Simulation summary

| Formula | Space group | Theory | Result |
|---|---|---|---|
| Sc2Pt3Al | No. 166 | r2SCAN meta-GGA | number of electrons in occupied 3d states per Sc atom 1.8; centre of gravity of the occupied Sc 3d states with respect to the Fermi energy -2.54 eV; number of electrons in occupied 5d states per Pt atom 9.0; centre of gravity of the occupied Pt 5d states with respect to the Fermi energy -4.12 eV; number of electrons in occupied 3p states per Al atom 2.4; centre of gravity of the occupied Al 3p states with respect to the Fermi energy -4.01 eV |
| Tl2PbHfSe4 | No. 15 | r2SCAN+rVV10 | number of electrons in occupied 5d states per Hf atom 2.6; number of electrons in occupied 4p states per Se atom 4.6; band center ε_4p − E_VBM of occupied Se states -2.81 eV |
| Ba2Ir3PdSn4 | No. 115 | r2SCAN meta-GGA | number of electrons in occupied 5s states per Sn atom 1.5; centre of gravity of the occupied Sn 5s states with respect to the Fermi energy -7.69 eV; number of electrons in occupied 5p states per Sn atom 2.8; centre of gravity of the occupied Sn 5p states with respect to the Fermi energy -3.14 eV |
| Ba2Ag4Sb3As | P-4m2 | r2SCAN+rVV10 | number of electrons in occupied 5p states per Sb atom 4.2; centre of gravity of the occupied Sb 5p states with respect to the Fermi energy -2.53 eV; number of electrons in occupied 4s states per As atom 1.9; centre of gravity of the occupied As 4s states with respect to the Fermi energy -10.62 eV; number of electrons in occupied 4p states per As atom 4.0; centre of gravity of the occupied As 4p states with respect to the Fermi energy -2.76 eV |
| Ba2PdIn7 | No. 115 | r2SCAN meta-GGA | number of electrons in occupied 5p states per In atom 2.3; centre of gravity of the occupied In 5p states with respect to the Fermi energy -2.74 eV |
| La2Rh4Sn3Bi | No. 115 | r2SCAN meta-GGA | number of electrons in occupied 6p states per Bi atom 3.1; centre of gravity of the occupied Bi 6p states with respect to the Fermi energy -3.68 eV |
| CaPd4Ag8 | No. 139 | r2SCAN meta-GGA | number of electrons in occupied 4d states per Pd atom 9.5; centre of gravity of the occupied Pd 4d states with respect to the Fermi energy -2.38 eV; number of electrons in occupied 4d states per Ag atom 9.9; centre of gravity of the occupied Ag 4d states with respect to the Fermi energy -4.61 eV |
| Mg5PdCu4 | No. 123 | r2SCAN meta-GGA | number of electrons in occupied 4d states per Pd atom 9.7; centre of gravity of the occupied Pd 4d states with respect to the Fermi energy -3.23 eV; number of electrons in occupied 3d states per Cu atom 9.9; centre of gravity of the occupied Cu 3d states with respect to the Fermi energy -3.15 eV |
| RbSiAsS4 | No. 11 | r2SCAN+rVV10 | number of electrons in occupied 3p states per S atom 4.7; band center ε_3p − E_VBM of occupied S states -2.23 eV |
| Ba2AgAu | Pmc21 | r2SCAN meta-GGA | number of electrons in occupied 5p states per Ba atom 6.0; centre of gravity of the occupied Ba 5p states with respect to the Fermi energy -14.40 eV; number of electrons in occupied 4d states per Ag atom 9.9; centre of gravity of the occupied Ag 4d states with respect to the Fermi energy -5.05 eV; number of electrons in occupied 5d states per Au atom 9.8; centre of gravity of the occupied Au 5d states with respect to the Fermi energy -4.54 eV |
| Y2NiAl2 | Immm | r2SCAN meta-GGA | number of electrons in occupied 4d states per Y atom 2.0; centre of gravity of the occupied Y 4d states with respect to the Fermi energy -1.65 eV; number of electrons in occupied 3d states per Ni atom 8.8; centre of gravity of the occupied Ni 3d states with respect to the Fermi energy -1.86 eV; number of electrons in occupied 3p states per Al atom 2.5; centre of gravity of the occupied Al 3p states with respect to the Fermi energy -2.35 eV |
| Cs2NaRuF6 | Fm-3m | r2SCAN meta-GGA | number of electrons in occupied 5p states per Cs atom 5.9; band center ε_5p − E_VBM of occupied Cs states -7.70 eV; number of electrons in occupied 4d states per Ru atom 6.1; band center ε_4d − E_VBM of occupied Ru states -2.28 eV; number of electrons in occupied 2p states per F atom 5.7; band center ε_2p − E_VBM of occupied F states -4.95 eV |